DFT results

[r2SCAN meta-GGA] Y2NiGa2 (space group C2/m): elastic tensor component C46 = 13.1 GPa
[r2SCAN meta-GGA] CaEu2Cu2O6 (space group C2/c): elastic tensor component C46 = 5.8 GPa